formula; space group; case; method; remark; result
Tl2AgInSb2Te2Se4 (01-13) surface; P-3m1; -; DFT (r2SCAN); -; surface energy γ 0.23 J/m²
GaGeO3; P-31m; O vacancy; DD-RSH-CAM; -; "charge-state transition level (2+/+) referenced to the VBM 2.58 eV; charge-state transition level (2+/+) under the CBM 2.88 eV; charge-state transition level (+/0) referenced to the VBM 2.83 eV; charge-state transition level (+/0) under the CBM 2.62 eV"
GeBiSbTe4; -; isolated sheet; GLLB-SC; -; hole effective mass mh* harmonically averaged over directions 0.547 m0
Cu5Sc5O13; P1; -; PBEsol+U; signs depend on the cell's orientation; "piezoelectric coefficient d21 -0.6 pC/N; piezoelectric coefficient d22 0.8 pC/N; piezoelectric coefficient d23 1.0 pC/N; piezoelectric coefficient d24 -4.3 pC/N; piezoelectric coefficient d25 4.6 pC/N; piezoelectric coefficient d26 1.0 pC/N"
SrCaAg; I4mm; -; DFT (r2SCAN); -; "distance between the nearest calcium and silver atoms 3.20 Å; distance between the nearest strontium and silver atoms 3.38 Å"
CaLaAgFeO6; Pc; -; r2SCAN+U; -; bulk modulus K 101 GPa
ordered WGe0.5Si1.5; P4mm; -; DFT (r2SCAN); -; "electronic density of states near the Fermi level (within about 0.2 eV) 0.084 states/eV per atom; intraband plasma frequency ωp (isotropic average) 2.662 eV; in-plane Drude plasma frequency 2.541 eV; ωp ∥ c 2.888 eV; orientation-averaged ρλ product 51.45 10⁻¹⁶ Ω m²; ab-plane ρ × λ 55.94 10⁻¹⁶ Ω m²"
Sr6Mg7H26; C2/m; -; r2SCAN shifted to the HSE06 gap; -; "index of refraction at 64° to the a-axis for a wavelength of 589 nm 1.99; refractive index at 589 nm at 26° to the c axis 2.00; real part of the refractive index for E ∥ b at 589 nm 2.01"
Ni3GeS4; Fmm2; -; hybrid DFT (HSE06); -; computed electronic band gap 0.00 eV
K2UO4; I4/mmm; O vacancy, site 4e at 0 0 0.15, in the growth that favours it most; r2SCAN with HSE06 band edges; further charges may be stable; "ΔEf(q = +2) with the Fermi energy at the VBM -3.44 eV; ΔEf(q = +1) with the Fermi energy at the VBM -1.54 eV; ΔEf(q = 0) with the Fermi energy at the VBM 1.28 eV"
cubic Sc2O3; Ia-3; Mg on Sc's site next to Si on Sc's site; hybrid DFT (HSE06); the host may rearrange around Mg_Sc(+1); complex binding energy (Mg_Sc• + Si_Sc• ⇌ (Mg_Sc–Si_Sc)••, energy released on pairing) 0.81 eV
YIrGe2; Immm; -; DFT (r2SCAN); -; DOS at the Fermi level (SOC included) 0.31 per eV per atom